Computed values

Formula & Symmetry & Functional & Result \\
\hline
orthorhombic Cu$_3$AgO$_8$ & No. 38 & PBE & unit-cell volume (24 atoms) 284.3 Å³ \\
trigonal Zn$_5$PbSe$_3$Te$_3$ & No. 156 & PBEsol & unit-cell volume (Z = 1) 325.3 Å³ \\
monoclinic W$_4$Ta & No. 12 & PBEsol & unit-cell volume 160.2 Å³; number of atoms in the cell 10 \\
monoclinic Ga$_4$STe$_5$ & No. 12 & MACE-MPA-0 (machine-learned potential) & unit-cell volume 526.1 Å³; number of formula units Z 2; volume per atom 26.30 Å³ \\
hexagonal NiFe$_3$Co$_4$ & No. 187 & SevenNet-l3i5 (machine-learned potential) & unit-cell volume 90.12 Å³; number of atoms in the cell 8; volume per atom 11.27 Å³ \\
cubic RuZr$_{26}$O$_{54}$ & No. 225 & r2SCAN & unit-cell volume 3538 Å³; number of formula units Z 4 \\
cubic Li$_7$Pt & No. 225 & MACE-MPA-0 (machine-learned potential) & unit-cell volume (Z = 4) 508.6 Å³; volume per atom 15.90 Å³ \\
cubic IrMn$_3$ & No. 221 & optB86b-vdW & unit-cell volume (4 atoms) 46.40 Å³; volume per atom 11.60 Å³ \\
MgZnO2 & R-3m & revPBE+D3(BJ) & unit-cell volume (hexagonal axes) 229.4 Å³; number of atoms in the cell 24 \\
orthorhombic Cr$_5$Mo & No. 65 & PBEsol & unit-cell volume 142.8 Å³; number of formula units Z 2; volume per atom 11.90 Å³ \\
trigonal SbSiAsO$_6$ & No. 149 & r²SCAN+D4 & unit-cell volume 97.47 Å³; number of atoms in the cell 9 \\
CuCoAlO4 & P41, tetragonal & r²SCAN+U & unit-cell volume (28 atoms) 262.4 Å³ \\
monoclinic AlInS$_2$ & No. 9 & PBEsol & unit-cell volume 368.3 Å³; number of formula units Z 4 \\
NiPt2 & Immm & r2SCAN & unit-cell volume (6 atoms) 83.82 Å³ \\
rhombohedral InBNAs & No. 160 & MACE-MPA-0 (machine-learned potential) & unit-cell volume (hexagonal axes, Z = 6) 369.9 Å³ \\
trigonal EuSiSb$_2$ & No. 156 & PBEsol & unit-cell volume (Z = 1) 123.8 Å³ \\
trigonal PbHf$_2$Ba$_3$O$_9$ & No. 164 & HSE06 & unit-cell volume (Z = 1) 220.9 Å³ \\
cubic antiperovskite Sr3SiO & Pm-3m & LDA & unit-cell volume 120.4 Å³; number of atoms in the cell 5; volume per atom 24.08 Å³ \\
orthorhombic MoIrO$_5$ & No. 38 & MACE-MPA-0 (machine-learned potential) & unit-cell volume 190.7 Å³; number of formula units Z 2; volume per atom 13.62 Å³ \\
monoclinic InLiSi$_2$O$_6$ & No. 15 & r²SCAN+D3(BJ) & unit-cell volume (Z = 4) 445.7 Å³; volume per atom 11.14 Å³ \\
marcasite-type CuSe$_2$ & - & r²SCAN+rVV10 & unit-cell volume 115.4 Å³; number of formula units Z 2 \\
monoclinic Be$_2$ZnMgSe$_3$S & No. 6 & r²SCAN+rVV10 & unit-cell volume 157.5 Å³; number of formula units Z 1 \\
cubic Zn$_2$Pu & No. 227 & r2SCAN & unit-cell volume (Z = 8) 452.1 Å³ \\
romarchite (SnO) & - & vdW-DF-cx & unit-cell volume 68.84 Å³; number of formula units Z 2 \\
orthorhombic HgGeSe & No. 44 & r²SCAN+rVV10 & unit-cell volume 323.5 Å³; number of formula units Z 4 \\
CdMnTe2 & P-4m2 & r²SCAN+rVV10 & unit-cell volume (4 atoms) 130.5 Å³ \\
triclinic Si$_2$H$_5$O$_2$F & No. 1 & r²SCAN+D4 & unit-cell volume (10 atoms) 118.9 Å³; volume per atom 11.89 Å³ \\
AuCu3-type Sn$_3$Th & - & optB86b-vdW & unit-cell volume (Z = 1) 105.7 Å³ \\
Cs3Ag3As2 & R-3m & PET-OMAD-S (machine-learned potential) & unit-cell volume (hexagonal axes) 760.7 Å³; number of formula units Z 3 \\
MgZn2-type Re$_2$Zr & - & r2SCAN & unit-cell volume (Z = 4) 208.4 Å³ \\
monoclinic CaSbO$_2$Cl & No. 11 & SevenNet-0 (machine-learned potential) & unit-cell volume (Z = 2) 197.0 Å³ \\
cubic Sc$_3$ZrN$_4$ & No. 221 & PET-OMAD-S (machine-learned potential) & unit-cell volume (8 atoms) 90.10 Å³ \\